magnesium arsenide (MgAs2) [I4_122], positive charge carriers (holes) by HSE06 + spin-orbit coupling → 300 K Seebeck coefficient when doped to 1e+18 carriers per cubic centimeter 378 μV K⁻¹, 300 K Seebeck coefficient when doped to 1e+19 carriers per cubic centimeter 192 μV K⁻¹, 300 K Seebeck coefficient when doped to 1e+20 carriers per cubic centimeter 65 μV K⁻¹, 300 K Seebeck coefficient when doped to 1e+21 carriers per cubic centimeter 56 μV K⁻¹
MgGa2SnAs4 [I-42m], holes by r2SCAN + spin-orbit coupling (remark: The undoped crystal's own electrons and holes change the coefficient by 10 μV/K or more up to 10¹⁸ per cm³ at 900 K, and the second set's often at heavier doping and lower temperature too. Those values hang on the gap, and on giving electrons and holes the same relaxation time. r2SCAN usually makes a gap too narrow. HSE06 gives these bands a gap of 1.10 eV) → 300 K Seebeck coefficient when doped to 1e+18 carriers per cubic centimeter 456 μV K⁻¹, 300 K Seebeck coefficient when doped to 1e+19 carriers per cubic centimeter 268 μV K⁻¹, 300 K Seebeck coefficient when doped to 1e+20 carriers per cubic centimeter 116 μV K⁻¹, 300 K Seebeck coefficient when doped to 1e+21 carriers per cubic centimeter 45 μV K⁻¹
antiperovskite Dy3AlC, positive charge carriers (holes) by r2SCAN + spin-orbit coupling (remark: The undoped crystal's own electrons and holes change the coefficient by 10 μV/K or more up to 10²⁰ per cm³ at 300 K, up to 10²¹ at 600 K and up to 10²¹ at 900 K, and the second set's often at heavier doping and lower temperature too. Those values, of which some even have their sign reversed, hang on the overlap, and on giving electrons and holes the same relaxation time. r2SCAN can close a real gap. In the DFT code and without spin-orbit coupling, HSE06 gives these bands no gap) → 300 K Seebeck coefficient when doped to 1e+18 carriers per cubic centimeter -29 μV K⁻¹, 300 K Seebeck coefficient when doped to 1e+19 carriers per cubic centimeter -26 μV K⁻¹, 300 K Seebeck coefficient when doped to 1e+20 carriers per cubic centimeter 10 μV K⁻¹, 300 K Seebeck coefficient when doped to 1e+21 carriers per cubic centimeter 55 μV K⁻¹
strontium zirconium oxide (Sr4Zr3O10) [I4/mmm], CB electrons by r2SCAN + spin-orbit coupling → 300 K Seebeck coefficient when doped to 1e+18 carriers per cubic centimeter -478 μV K⁻¹, 300 K Seebeck coefficient when doped to 1e+19 carriers per cubic centimeter -282 μV K⁻¹, 300 K Seebeck coefficient when doped to 1e+20 carriers per cubic centimeter -111 μV K⁻¹, 300 K Seebeck coefficient when doped to 1e+21 carriers per cubic centimeter -32 μV K⁻¹
gallium titanium oxide (Ga2Ti2O7) [P2_1/c], positive charge carriers (holes) by HSE06 + spin-orbit coupling → 300 K Seebeck coefficient when doped to 1e+18 carriers per cubic centimeter 599 μV K⁻¹, 300 K Seebeck coefficient when doped to 1e+19 carriers per cubic centimeter 402 μV K⁻¹, 300 K Seebeck coefficient when doped to 1e+20 carriers per cubic centimeter 213 μV K⁻¹, 300 K Seebeck coefficient when doped to 1e+21 carriers per cubic centimeter 71 μV K⁻¹
SrHfTeO6 [P-31c], positive charge carriers (holes) by HSE06 + spin-orbit coupling → 300 K Seebeck coefficient when doped to 1e+18 carriers per cubic centimeter 715 μV K⁻¹, 300 K Seebeck coefficient when doped to 1e+19 carriers per cubic centimeter 516 μV K⁻¹, 300 K Seebeck coefficient when doped to 1e+20 carriers per cubic centimeter 320 μV K⁻¹, 300 K Seebeck coefficient when doped to 1e+21 carriers per cubic centimeter 138 μV K⁻¹
calcium scandium titanium oxide (CaSc2TiO6) [R3], positive charge carriers (holes) by HSE06 + spin-orbit coupling → 300 K Seebeck coefficient when doped to 1e+18 carriers per cubic centimeter 731 μV K⁻¹, 300 K Seebeck coefficient when doped to 1e+19 carriers per cubic centimeter 533 μV K⁻¹, 300 K Seebeck coefficient when doped to 1e+20 carriers per cubic centimeter 337 μV K⁻¹, 300 K Seebeck coefficient when doped to 1e+21 carriers per cubic centimeter 156 μV K⁻¹
Zn(AsF6)F [Imma], CB electrons by r2SCAN + spin-orbit coupling → 300 K Seebeck coefficient when doped to 1e+18 carriers per cubic centimeter -450 μV K⁻¹, 300 K Seebeck coefficient when doped to 1e+19 carriers per cubic centimeter -256 μV K⁻¹, 300 K Seebeck coefficient when doped to 1e+20 carriers per cubic centimeter -94 μV K⁻¹, 300 K Seebeck coefficient when doped to 1e+21 carriers per cubic centimeter -23 μV K⁻¹
C4H7ClN2Na2O4S [Imma], CB electrons by HSE06 + spin-orbit coupling → 300 K Seebeck coefficient when doped to 1e+18 carriers per cubic centimeter -618 μV K⁻¹, 300 K Seebeck coefficient when doped to 1e+19 carriers per cubic centimeter -420 μV K⁻¹, 300 K Seebeck coefficient when doped to 1e+20 carriers per cubic centimeter -222 μV K⁻¹, 300 K Seebeck coefficient when doped to 1e+21 carriers per cubic centimeter -54 μV K⁻¹
matsubaraite (Sr4Ti5Si4O22) [C2/m], CB electrons by r2SCAN + spin-orbit coupling → 300 K Seebeck coefficient when doped to 1e+18 carriers per cubic centimeter -526 μV K⁻¹, 300 K Seebeck coefficient when doped to 1e+19 carriers per cubic centimeter -328 μV K⁻¹, 300 K Seebeck coefficient when doped to 1e+20 carriers per cubic centimeter -133 μV K⁻¹, 300 K Seebeck coefficient when doped to 1e+21 carriers per cubic centimeter -17 μV K⁻¹
Pb2OF2 [P42/nmc], electrons by HSE06 + spin-orbit coupling → 300 K Seebeck coefficient when doped to 1e+18 carriers per cubic centimeter -421 μV K⁻¹, 300 K Seebeck coefficient when doped to 1e+19 carriers per cubic centimeter -230 μV K⁻¹, 300 K Seebeck coefficient when doped to 1e+20 carriers per cubic centimeter -81 μV K⁻¹
CaS2O7 [P-1], positive charge carriers (holes) by HSE06 + spin-orbit coupling (remark: The holes are so heavy that they may hop rather than move in bands, which the calculation assumes) → 300 K Seebeck coefficient when doped to 1e+18 carriers per cubic centimeter 747 μV K⁻¹, 300 K Seebeck coefficient when doped to 1e+19 carriers per cubic centimeter 548 μV K⁻¹, 300 K Seebeck coefficient when doped to 1e+20 carriers per cubic centimeter 350 μV K⁻¹, 300 K Seebeck coefficient when doped to 1e+21 carriers per cubic centimeter 148 μV K⁻¹